Calculated properties

IrPTe (Pca2_1)
functional: DFT-r2SCAN
unit cell volume (12 atoms): 224.0 Å³

MgNaSb (F-43m)
functional: BEEF-vdW
unit-cell volume (12 atoms): 345.9 Å³